Q: What does r2SCAN meta-GGA give for monoclinic Mg2Si2SbP3 (C2)?
A: The calculated density is 2.90 g cm⁻³, the formation energy with respect to competing phases is 66 meV per atom and the cohesion energy is 3.57 eV/atom.